First-principles data

Ag₂BGaO₄ (I-4) by phonons at Γ and the response to a field (r2SCAN) => DC dielectric constant specified in the AMSET settings 11.1, effective polar optical phonon energy 48 meV